Computed values

Task: estimate the r²SCAN result for YPtAuAg (F222).
Answer: unit cell volume (16 atoms) 299.5 Å³

Task: estimate the r²SCAN result for the Ni-Zn compound NiZn2 (Cmcm).
Answer: volume of the unit cell (Z = 4) 146.6 Å³

Task: estimate the r2SCAN+D4 result for LiCd2Br2Cl3 (P3m1).
Answer: unit cell volume 206.8 Å³ and number of atoms in the cell 8

Task: estimate the MACE-MPA-0 (machine-learned potential) result for SrEuAg2Cu2Ge4 (C222).
Answer: unit-cell volume 406.7 Å³ and number of atoms in the cell 20

Q: What does rigid-ion Morse (force field) give for strontium titanium tin oxide (Sr2TiSnO6) (P4/mmm)?
A: The volume of the conventional unit cell is 127.5 Å³ and the number of formula units Z is 1.

Q: What does r²SCAN give for ZnCr5N4 (Cmcm)?
A: The unit cell volume (Z = 4) is 403.2 Å³.

Task: estimate the r²SCAN result for α-quartz silica.
Answer: unit cell volume (Z = 3) 113.9 Å³ and volume per atom 12.65 Å³

Task: estimate the r2SCAN+U result for potassium sodium manganese oxide (KNaMnO2) (Cccm).
Answer: unit cell volume (40 atoms) 619.6 Å³ and volume per atom 15.49 Å³

Q: What does PET-OMat-S (machine-learned potential) give for Ti2Ru (P-3m1)?
A: The unit cell volume (Z = 2) is 91.68 Å³ and the volume per atom is 15.28 Å³.

Task: estimate the r²SCAN result for sodium lithium silver iodide (NaLiAg2I4) (I-4m2).
Answer: volume of the conventional unit cell 474.7 Å³ and number of atoms in the cell 16

Q: What does optB88-vdW give for titanium platinum phosphide (TiPt5P) (P4/mmm)?
A: The cell volume is 109.6 Å³ and the number of atoms in the cell is 7.

Task: estimate the r2SCAN+U result for strontium bismuth iron oxide (Sr2BiFeO6) (I4/m).
Answer: volume of the conventional unit cell (Z = 2) 264.6 Å³

Task: estimate the PBEsol result for the Hf-Zr-Co compound HfZr2Co (Cmc2_1).
Answer: cell volume V (Z = 4) 301.7 Å³

Q: What does HSE06 give for Y2CoMnO6 (P21/c)?
A: The unit cell volume (20 atoms) is 213.8 Å³.

Task: estimate the PBE0 result for aluminum titanium nitride (AlTi4N3) (P6_3/mmc).
Answer: unit cell volume (16 atoms) 177.0 Å³ and volume per atom 11.06 Å³

Q: What does r2SCANh give for aluminum tungsten oxide (AlWO4) (C2/m)?
A: The volume of the conventional unit cell (24 atoms) is 235.4 Å³.

Task: estimate the r²SCAN result for K3Bi2(PO4)3 (C2/c).
Answer: conventional cell volume (Z = 4) 1138 Å³

Task: estimate the r²SCAN result for strontium thorium oxide (SrTh4O9) (I-4).
Answer: unit cell volume 449.1 Å³ and number of formula units Z 2

Task: estimate the AM05 result for cubic SrSnO3 (Pm-3m).
Answer: unit-cell volume (5 atoms) 67.35 Å³

Task: estimate the MACE-MPA-0 (machine-learned potential) result for IrCoZn6 (Pmm2).
Answer: volume of the conventional unit cell (Z = 1) 108.5 Å³ and volume per atom 13.56 Å³

Task: estimate the PET-OMat-S (machine-learned potential) result for the Ni-Ir-Pt-Al compound NiIrPt4Al8 (P2/m).
Answer: volume of the unit cell (Z = 1) 213.8 Å³

Task: estimate the PBE+U result for the Gd-Ni-Ga compound GdNi2Ga9 (P6/mmm).
Answer: unit cell volume (Z = 1) 210.6 Å³ and volume per atom 17.55 Å³

Q: What does r²SCAN give for hafnium niobium boride (HfNbB4) (P6/mmm)?
A: The unit cell volume (Z = 1) is 57.24 Å³.

Q: What does rigid-ion Morse (force field) give for monoclinic ZrO2 (P21/c)?
A: The conventional cell volume is 141.6 Å³, the number of formula units Z is 4 and the volume per atom is 11.80 Å³.